compound	symmetry	system	theory	number of unpaired electrons per defect of charge +2	number of unpaired electrons per defect of charge +1	number of unpaired electrons per defect of charge -1
tungstia (WO3)	P2_1/c	W-site Ta	r²SCAN with HSE06 band edges	1	0.00	0.00